Computed values

At the DFT-r2SCAN level, K<sub>2</sub>TiHF<sub>7</sub> [P2<sub>1</sub>/m] shows an electronic contribution to the dielectric constant of 2.08, a real part of the refractive index of 1.44, a birefringence magnitude of 0.037, a reflectance R (hν < E$_g$) of 0.033, an electronic contribution to the polarizability of 10.1 Å³ per formula unit and a highest LO frequency of the IR-active modes of 3305 cm⁻¹.
At the DFT-HSE06 level, TaCoSr$_4$O$_8$ [Cmmm] shows an electronic contribution to the dielectric constant of 4.16, a real part of the refractive index of 2.04, a birefringence magnitude of 0.003, a reflectance R (hν < E$_g$) of 0.117 and an electronic contribution to the polarizability of 23.1 Å³ per formula unit.
At the DFT-HSE06 level, CeHSe [P6$_3$/mmc] shows an electronic contribution to the dielectric constant of 7.38, a real part of the refractive index of 2.72, a birefringence magnitude of 0.012, a reflectance R (hν < E$_g$) of 0.213 and an electronic contribution to the polarizability of 9.27 Å³ per formula unit.
According to DFT-HSE06, gillespite-type CrCaSi$_4$O$_{10}$ has an electronic contribution to the dielectric constant of 2.61, a real part of the refractive index of 1.61, a birefringence magnitude of 0.015, a reflectance R (hν < E$_g$) of 0.055 and an electronic contribution to the polarizability of 17.2 Å³ per formula unit.
At the DFT-HSE06 level, KIn5S8 [C2/m] shows an electronic contribution to the dielectric constant of 5.87, a real part of the refractive index of 2.42, a birefringence magnitude of 0.113, a reflectance R (hν < E$_g$) of 0.173 and an electronic contribution to the polarizability of 49.6 Å³ per formula unit.
According to DFT-r2SCAN, bismuth pyrotitanate (Bi$_2$Ti$_2$O$_7$) [C2/m] has an electronic contribution to the dielectric constant of 5.05, a vibrational part of the static dielectric constant of 19.6, a real part of the refractive index of 2.25, a birefringence magnitude of 0.101, a reflectance R (hν < E$_g$) of 0.147 and an electronic contribution to the polarizability of 22.0 Å³ per formula unit.
At the DFT-HSE06 level, nickel tantalate (NiTa$_2$O$_6$) [P4$_2$/mnm] shows an electronic contribution to the dielectric constant of 4.81, a real part of the refractive index of 2.19, a birefringence magnitude of 0.101, a reflectance R (hν < E$_g$) of 0.139 and an electronic contribution to the polarizability of 13.6 Å³ per formula unit.
According to DFT-HSE06, GaInZn$_4$O$_7$ [P6$_3$/mmc] has an electronic contribution to the dielectric constant of 3.76, a real part of the refractive index of 1.94, a birefringence magnitude of 0.017, a reflectance R (hν < E$_g$) of 0.102 and an electronic contribution to the polarizability of 17.5 Å³ per formula unit.
According to r2SCANh, Ti$_2$Sc$_2$O$_7$ [P-1] has an electronic contribution to the dielectric constant of 4.95, a minimum optical phonon frequency at q = 0 of 131 cm⁻¹ and a top of the phonon spectrum at Γ with the LO–TO correction applied of 829 cm⁻¹.
At the r2SCAN+U and HSE06 level, NaMnAsO4 [Pnma] shows an electronic contribution to the dielectric constant of 2.93, a vibrational part of the static dielectric constant of 4.46, a real part of the refractive index of 1.71, a birefringence magnitude of 0.015, a reflectance R (hν < E$_g$) of 0.069 and an electronic contribution to the polarizability of 8.35 Å³ per formula unit.
According to DFT-HSE06, ZnAgBaF$_6$ [C2] has an electronic contribution to the dielectric constant of 2.33, a real part of the refractive index of 1.53, a birefringence magnitude of 0.128, a reflectance R (hν < E$_g$) of 0.043 and an electronic contribution to the polarizability of 11.1 Å³ per formula unit.
At the DFT-HSE06 level, half-Heusler SnPtTh shows an electronic contribution to the dielectric constant of 19.2, a real part of the refractive index of 4.38, a birefringence magnitude of 0.000, a reflectance R (hν < E$_g$) of 0.395 and an electronic contribution to the polarizability of 16.1 Å³ per formula unit.
According to DFT-HSE06, Y$_2$GeO$_7$C [P-1] has an electronic contribution to the dielectric constant of 3.28, a real part of the refractive index of 1.81, a birefringence magnitude of 0.078, a reflectance R (hν < E$_g$) of 0.083 and an electronic contribution to the polarizability of 13.5 Å³ per formula unit.
According to DFT-HSE06, Na2BeSiO4 [P21/c] has an electronic contribution to the dielectric constant of 2.45, a real part of the refractive index of 1.56, a birefringence magnitude of 0.009, a reflectance R (hν < E$_g$) of 0.048 and an electronic contribution to the polarizability of 6.66 Å³ per formula unit.
At the r2SCAN and r2SCAN+rVV10 level, tritin tetraoxide (Sn$_3$O$_4$) [P2$_1$/c] shows an electronic contribution to the dielectric constant of 5.62, a vibrational part of the static dielectric constant of 5.64, a real part of the refractive index of 2.37, a birefringence magnitude of 0.133, a reflectance R (hν < E$_g$) of 0.165 and an electronic contribution to the polarizability of 16.3 Å³ per formula unit.
According to DFT-r2SCAN, Ga$_4$CdP$_4$S [R3m] has an electronic contribution to the dielectric constant of 8.62, a vibrational part of the static dielectric constant of 2.51, a real part of the refractive index of 2.94, a birefringence magnitude of 0.004, a reflectance R (hν < E$_g$) of 0.242 and an electronic contribution to the polarizability of 36.2 Å³ per formula unit.
At the DFT-HSE06 level, lead(II) hexacyanoferrate(II) (Pb$_2$Fe(CN)$_6$) [P-3] shows an electronic contribution to the dielectric constant of 3.74, a real part of the refractive index of 1.93, a birefringence magnitude of 0.095, a reflectance R (hν < E$_g$) of 0.101 and an electronic contribution to the polarizability of 26.4 Å³ per formula unit.
At the DFT-HSE06 level, Ca2Sn3O8 [P63mc] shows an electronic contribution to the dielectric constant of 3.30, a real part of the refractive index of 1.82, a birefringence magnitude of 0.177, a reflectance R (hν < E$_g$) of 0.084 and an electronic contribution to the polarizability of 19.1 Å³ per formula unit.
According to DFT-HSE06, C$_8$H$_8$Br$_2$CoN$_4$ [I4$_1$22] has an electronic contribution to the dielectric constant of 3.06, a real part of the refractive index of 1.75, a birefringence magnitude of 0.010, a reflectance R (hν < E$_g$) of 0.074 and an electronic contribution to the polarizability of 26.6 Å³ per formula unit.
According to DFT-HSE06, CuSe2O5 [C2/c] has an electronic contribution to the dielectric constant of 3.63, a real part of the refractive index of 1.91, a birefringence magnitude of 0.135, a reflectance R (hν < E$_g$) of 0.097 and an electronic contribution to the polarizability of 12.1 Å³ per formula unit.
At the r2SCAN+U and HSE06 level, CoZnAg$_2$F$_6$ [P2$_1$/c] shows an electronic contribution to the dielectric constant of 2.68, a vibrational part of the static dielectric constant of 6.01, a real part of the refractive index of 1.64, a birefringence magnitude of 0.006, a reflectance R (hν < E$_g$) of 0.059 and an electronic contribution to the polarizability of 10.7 Å³ per formula unit.
According to DFT-r2SCAN, trihafnium tetranitride (Hf$_3$N$_4$) [C2/m] has an electronic contribution to the dielectric constant of 8.54, a vibrational part of the static dielectric constant of 34.3, a real part of the refractive index of 2.92, a birefringence magnitude of 0.280, a reflectance R (hν < E$_g$) of 0.240 and an electronic contribution to the polarizability of 15.7 Å³ per formula unit.
According to DFT-r2SCAN, Pd$_3$ZnO$_6$ [Cmmm] has an electronic contribution to the dielectric constant of 13.4, a vibrational part of the static dielectric constant of 5.42, a real part of the refractive index of 3.66, a birefringence magnitude of 0.470, a reflectance R (hν < E$_g$) of 0.325 and an electronic contribution to the polarizability of 21.1 Å³ per formula unit.
According to DFT-HSE06, GdRbS$_2$ [R-3m] has an electronic contribution to the dielectric constant of 4.39, a real part of the refractive index of 2.09, a birefringence magnitude of 0.208, a reflectance R (hν < E$_g$) of 0.125 and an electronic contribution to the polarizability of 14.0 Å³ per formula unit.
At the DFT-r2SCAN level, HgRb$_2$F$_4$ [I4/mmm] (remark: has imaginary modes) shows an electronic contribution to the dielectric constant of 2.37, a real part of the refractive index of 1.54, a birefringence magnitude of 0.040, a reflectance R (hν < E$_g$) of 0.045, an electronic contribution to the polarizability of 10.8 Å³ per formula unit and a highest LO frequency of the IR-active modes of 424 cm⁻¹.
At the DFT-r2SCAN level, SrMgSn(PO4)2 [P-1] shows an electronic contribution to the dielectric constant of 2.90, a vibrational part of the static dielectric constant of 6.15, a real part of the refractive index of 1.70, a birefringence magnitude of 0.047, a reflectance R (hν < E$_g$) of 0.067 and an electronic contribution to the polarizability of 17.6 Å³ per formula unit.
At the DFT-HSE06 level, lithium sodalite (Al$_3$Li$_4$Si$_3$O$_{12}$Cl) shows an electronic contribution to the dielectric constant of 2.32, a real part of the refractive index of 1.52, a birefringence magnitude of 0.000, a reflectance R (hν < E$_g$) of 0.043 and an electronic contribution to the polarizability of 21.8 Å³ per formula unit.
According to DFT-r2SCAN, K$_3$ScP$_2$O$_8$ [P-3] has an electronic contribution to the dielectric constant of 2.75, a vibrational part of the static dielectric constant of 7.31, a real part of the refractive index of 1.66, a birefringence magnitude of 0.050, a reflectance R (hν < E$_g$) of 0.061 and an electronic contribution to the polarizability of 17.2 Å³ per formula unit.
According to DFT-HSE06, Al$_8$SiO$_{14}$ [Pmc2$_1$] has an electronic contribution to the dielectric constant of 2.59, a real part of the refractive index of 1.61, a birefringence magnitude of 0.029, a reflectance R (hν < E$_g$) of 0.055 and an electronic contribution to the polarizability of 21.5 Å³ per formula unit.
At the DFT-r2SCAN level, Ba3Sc2F12 [P4/mbm] shows an electronic contribution to the dielectric constant of 2.47, a vibrational part of the static dielectric constant of 8.31, a real part of the refractive index of 1.57, a birefringence magnitude of 0.003, a reflectance R (hν < E$_g$) of 0.049 and an electronic contribution to the polarizability of 19.7 Å³ per formula unit.
At the DFT-r2SCAN level, samarium orthoantimonate (SmSbO$_4$) [P2$_1$/c] shows an electronic contribution to the dielectric constant of 4.11, a vibrational part of the static dielectric constant of 10.6, a real part of the refractive index of 2.03, a birefringence magnitude of 0.056, a reflectance R (hν < E$_g$) of 0.115 and an electronic contribution to the polarizability of 9.46 Å³ per formula unit.
According to DFT-r2SCAN, MgGeF6 [R-3] has an electronic contribution to the dielectric constant of 2.00, a vibrational part of the static dielectric constant of 2.71, a real part of the refractive index of 1.41, a birefringence magnitude of 0.002, a reflectance R (hν < E$_g$) of 0.029 and an electronic contribution to the polarizability of 5.67 Å³ per formula unit.